{"formula": "tetragonal Sr2MgPd3Al4", "sg": "P-4m2, #115", "xc": "r²SCAN", "modulus of rigidity [GPa]": 18.4, "Young modulus [GPa]": 50.8, "lateral contraction ratio ν": 0.38, "ρ [g/cm³]": 4.96, "bulk modulus [GPa]": 70.7, "universal elastic anisotropy (AU)": 2.2}
{"formula": "Zn3MnS4", "sg": "P3m1", "xc": "r2SCAN+rVV10", "modulus of rigidity [GPa]": 29, "Young modulus [GPa]": 77}
{"formula": "tetragonal CaMnSi", "sg": "P4/nmm, #129", "xc": "r²SCAN", "modulus of rigidity [GPa]": 45.5, "Young modulus [GPa]": 108, "lateral contraction ratio ν": 0.19, "ρ [g/cm³]": 3.29, "bulk modulus [GPa]": 58.2, "universal elastic anisotropy (AU)": 0.32}
{"formula": "monoclinic K3Ce(PO4)2", "sg": "P21/m, #11", "xc": "r2SCAN+U", "modulus of rigidity [GPa]": 26.7, "Young modulus [GPa]": 69.1, "lateral contraction ratio ν": 0.30, "ρ [g/cm³]": 3.66, "bulk modulus [GPa]": 55.1, "universal elastic anisotropy (AU)": 0.81}
{"formula": "Sr2Au3P", "sg": "Fmmm", "xc": "r²SCAN", "modulus of rigidity [GPa]": 24.1, "Young modulus [GPa]": 64.3, "lateral contraction ratio ν": 0.33, "ρ [g/cm³]": 9.04, "bulk modulus [GPa]": 59.8, "universal elastic anisotropy (AU)": 0.43}
{"formula": "ZrTa3V8", "sg": "P3m1", "xc": "r²SCAN", "modulus of rigidity [GPa]": 33.1, "Young modulus [GPa]": 94.0, "lateral contraction ratio ν": 0.42, "ρ [g/cm³]": 9.44, "bulk modulus [GPa]": 191, "universal elastic anisotropy (AU)": 0.20}
{"formula": "triclinic (N2H6)(C2O2N8)", "sg": "P-1, #2", "xc": "r2SCAN+rVV10", "modulus of rigidity [GPa]": 16.1, "Young modulus [GPa]": 39.4, "lateral contraction ratio ν": 0.23, "ρ [g/cm³]": 1.97, "bulk modulus [GPa]": 19.3, "universal elastic anisotropy (AU)": 4.0}
{"formula": "tetragonal NdAg2Ge2", "sg": "I4/mmm, #139", "xc": "r²SCAN", "modulus of rigidity [GPa]": 48, "Young modulus [GPa]": 122}
{"formula": "orthorhombic Ba6BiSe4", "sg": "Cmcm, #63", "xc": "r2SCAN+rVV10", "modulus of rigidity [GPa]": 17.8, "Young modulus [GPa]": 45.1, "lateral contraction ratio ν": 0.27, "ρ [g/cm³]": 5.17, "bulk modulus [GPa]": 32.4, "universal elastic anisotropy (AU)": 0.44}
{"formula": "orthorhombic La5Rh4", "sg": "Pnma, #62", "xc": "r²SCAN", "modulus of rigidity [GPa]": 15.4, "Young modulus [GPa]": 43.0, "lateral contraction ratio ν": 0.40, "ρ [g/cm³]": 8.21, "bulk modulus [GPa]": 69.1, "universal elastic anisotropy (AU)": 0.14}
{"formula": "tetragonal Sr4MnSnO8", "sg": "P4/mmm, #123", "xc": "r2SCAN+U", "modulus of rigidity [GPa]": 77.7, "Young modulus [GPa]": 195, "lateral contraction ratio ν": 0.25, "ρ [g/cm³]": 5.57, "bulk modulus [GPa]": 131, "universal elastic anisotropy (AU)": 0.08}
{"formula": "trigonal CaIn2Ge2", "sg": "P-3m1, #164", "xc": "r²SCAN", "modulus of rigidity [GPa]": 30.6, "Young modulus [GPa]": 76.5, "lateral contraction ratio ν": 0.25, "ρ [g/cm³]": 5.50, "bulk modulus [GPa]": 50.1, "universal elastic anisotropy (AU)": 0.16}